Computed values

With MACE-MPA-0 (machine-learned potential), we obtain for FePt2Ni [P4/mmm, no. 123] a unit cell volume (Z = 1) of 55.12 Å³. With r²SCAN+rVV10, we obtain for Se6Br2Cl2 [P-1, no. 2] a unit cell volume of 278.5 Å³ and a number of formula units Z of 1. With DFT-PBE, we obtain for AgSbZr2O6 [P4/mmm, no. 123] a unit cell volume (Z = 1) of 139.6 Å³. With DFT-PBEsol, we obtain for TiFe2In [P4/mmm, no. 123] a unit cell volume (Z = 1) of 54.10 Å³. With DFT (LDA), we obtain for In2Ga2As3Sb [Pm, no. 6] a unit cell volume (8 atoms) of 208.6 Å³ and a volume per atom of 26.08 Å³. With r²SCAN+rVV10, we obtain for Ca5PbBr12 [C2/m, no. 12] a unit cell volume (Z = 2) of 1176 Å³. With r²SCAN+rVV10, we obtain for Cu2MgSnTe4 [I-42m] a unit cell volume (16 atoms) of 472.3 Å³. With MACE-MPA-0 (machine-learned potential), we obtain for Mn2AlSi2 [P-3m1, no. 164] (remark: not the ground state) a unit cell volume (5 atoms) of 68.27 Å³. With EAM (force field), we obtain for CoPd [P3m1, no. 156] a unit cell volume of 105.4 Å³ and a number of atoms in the cell of 8. With DFT-r2SCAN, we obtain for PaCo3 [Pm-3m, no. 221] a unit cell volume of 54.20 Å³, a number of formula units Z of 1 and a volume per atom of 13.55 Å³. With DFT (LDA), we obtain for rhombohedral MoS2 a unit cell volume (hexagonal axes, 9 atoms) of 151.6 Å³. With DFT-HSE06, we obtain for CsYZnSe3 [Cmcm, no. 63] a unit cell volume (Z = 4) of 740.9 Å³. Calculations on Nb2CN [P4/nmm, no. 129] with DFT-PBE yield a unit cell volume (8 atoms) of 88.29 Å³ and a volume per atom of 11.04 Å³. Calculations on Zr3Se2 [I4/mmm, no. 139] with r²SCAN+D3(BJ)-ATM yield a unit cell volume of 216.8 Å³ and a number of formula units Z of 2. Calculations on Pt8Al [P-31m, no. 162] with DFT-r2SCAN yield a unit cell volume of 135.7 Å³ and a number of atoms in the cell of 9. With SG4, we obtain for rock salt GeS [Fm-3m, no. 225] a unit cell volume (8 atoms) of 149.4 Å³ and a volume per atom of 18.67 Å³.